Computed values

Crystal; Space group; Functional; Result
CH7CuN9; C2/c; r2SCAN+rVV10; distance to the next valence band of its spin 0.15 eV
Ba2O6PuU; I4/m; r2SCAN+U; "distance to the next valence band of its spin 0.06 eV; distance to the valence top of the other spin 2.86 eV"
MgPtPuO6; P-31c; DFT-r2SCAN; distance to the next valence band of its spin 0.27 eV
Tl2CmP2S7; C2/m; r2SCAN+rVV10; distance to the next valence band of its spin 0.10 eV
AcPa2NpO8; I-4m2; DFT-r2SCAN; distance to the next valence band of its spin 0.06 eV
K3MoO6Sc2; C2/m; r2SCAN+U; distance to the next valence band of its spin 0.07 eV
Cr2F8W; P-1; r2SCAN+U; distance to the next valence band of its spin 0.00 eV
As2CoO4; P42/m; r2SCAN+U; distance to the next valence band of its spin 0.00 eV
NbO4Ti; I41md; r2SCAN+U; distance to the next valence band of its spin 0.06 eV
MnNaO4Pb; Imma; r2SCAN+U; distance to the next valence band of its spin 0.74 eV
Cu3O12SrZr4; Im-3; DFT-r2SCAN; distance to the next valence band of its spin 0.00 eV
B2Ba2CuO6; C2/m; DFT-r2SCAN; distance to the next valence band of its spin 0.19 eV